Computed values

Task: estimate the SevenNet-l3i5 (machine-learned potential) result for dicobalt carbide in Pbcn.
Answer: volume of the conventional unit cell (Z = 4) 110.8 Å³

Q: What does PET-OMat-S+D3(BJ) (machine-learned potential) give for HfZrSe4 in P-3m1?
A: The conventional cell volume is 145.9 Å³ and the number of formula units Z is 1.